Ag2InBSe4 (I-4) by HSE06 + spin-orbit coupling → undoped Seebeck coefficient (900 K) -611 μV/K
Ca4BiNTe (Cmcm) by HSE06 + spin-orbit coupling → undoped Seebeck coefficient (a, 600 K) -299 μV/K, undoped Seebeck coefficient (a, 900 K) -190 μV/K, undoped Seebeck coefficient (b, 600 K) 531 μV/K, undoped Seebeck coefficient (b, 900 K) 355 μV/K, undoped Seebeck coefficient (c, 600 K) -111 μV/K, undoped Seebeck coefficient (c, 900 K) -86 μV/K
Hf3Pd4As4 (Pm) by HSE06 + spin-orbit coupling → undoped Seebeck coefficient (300 K) -13 μV/K, undoped Seebeck coefficient (600 K) -7 μV/K, undoped Seebeck coefficient (900 K) 0 μV/K
B20 RuGe (P2_13) by HSE06 + spin-orbit coupling → undoped Seebeck coefficient (300 K) 109 μV/K, undoped Seebeck coefficient (600 K) 52 μV/K, undoped Seebeck coefficient (900 K) 44 μV/K
BaSrPdO3 (C2/m) by r2SCAN + spin-orbit coupling (remark: The undoped crystal's own electrons and holes change the coefficient by 10 μV/K or more up to 10¹⁹ per cm³ at 600 K and up to 10²⁰ at 900 K, and the second set's often at heavier doping and lower temperature too. Those values, of which some even have their sign reversed, hang on the gap, and on giving electrons and holes the same relaxation time. r2SCAN usually makes a gap too narrow. HSE06 gives these bands a gap of 2.01 eV) → undoped Seebeck coefficient (300 K) -682 μV/K, undoped Seebeck coefficient (600 K) -378 μV/K, undoped Seebeck coefficient (900 K) -269 μV/K
ordered RuSb0.5As1.5 (Pm) by HSE06 + spin-orbit coupling → undoped Seebeck coefficient (300 K) 489 μV/K, undoped Seebeck coefficient (600 K) 240 μV/K, undoped Seebeck coefficient (900 K) 143 μV/K
LuCuSn (P63mc) by r2SCAN + spin-orbit coupling (remark: The undoped crystal's own electrons and holes change the coefficient by 10 μV/K or more up to 10²¹ per cm³ at 300 K, up to 10²¹ at 600 K and up to 10²¹ at 900 K, and the second set's often at heavier doping and lower temperature too. Those values, of which some even have their sign reversed, hang on the overlap, and on giving electrons and holes the same relaxation time. r2SCAN can close a real gap. HSE06 gives these bands no gap) → undoped Seebeck coefficient (300 K) -11 μV/K, undoped Seebeck coefficient (600 K) -22 μV/K, undoped Seebeck coefficient (900 K) -29 μV/K
Li2CuAs (P6_3/mmc) by r2SCAN + spin-orbit coupling (remark: The undoped crystal's own electrons and holes change the coefficient by 10 μV/K or more up to 10²¹ per cm³ at 300 K, up to 10²¹ at 600 K and up to 10²¹ at 900 K, and the second set's often at heavier doping and lower temperature too. Those values hang on the overlap, and on giving electrons and holes the same relaxation time. r2SCAN can close a real gap. HSE06 gives these bands no gap) → undoped Seebeck coefficient (300 K) 23 μV/K, undoped Seebeck coefficient (600 K) 35 μV/K, undoped Seebeck coefficient (900 K) 39 μV/K